VOsPt2 (P4/mmm) by PBEsol => volume of the conventional unit cell 56.22 Å³, number of atoms in the cell 4, volume per atom 14.06 Å³
GeO2 (Pna2_1) by PBEsol+D3 => volume of the conventional unit cell 166.5 Å³, number of formula units Z 4, volume per atom 13.88 Å³
ZrV3Rh12 (Im-3m) by PET-MAD-S 1.6 (machine-learned potential) => volume of the conventional unit cell 443.5 Å³, number of atoms in the cell 32
Cs2NaSbF6 (Fm-3m) by PET-OMAD-S (machine-learned potential) => unit cell volume (40 atoms) 748.2 Å³
HfSi7C8 (P3m1) by SevenNet-l3i5 (machine-learned potential) => unit-cell volume (Z = 1) 178.7 Å³
Ag2TaNbO6 (Cm) by MACE-MPA-0 (machine-learned potential) (remark: doubtful) => volume of the unit cell 262.5 Å³, number of formula units Z 2
Na2AgTl3S6 (C2/m) by r2SCAN => unit cell volume (Z = 2) 520.5 Å³, volume per atom 21.69 Å³
Cd2HgS3 (Imm2) by PBEsol => conventional cell volume 300.5 Å³, number of atoms in the cell 12
Hf3Mn2Ag (P4/mmm) by PET-OMat-S (machine-learned potential) => conventional cell volume (Z = 1) 103.5 Å³
SrMgBeN2 (P-1) by HSE06 => unit cell volume 130.7 Å³, number of formula units Z 2, volume per atom 13.07 Å³
MoSi2-type TaNi2 by r2SCAN => conventional cell volume (Z = 2) 77.40 Å³
LaPr4Ga (P-3m1) by PBEsol => unit cell volume 191.9 Å³, number of atoms in the cell 6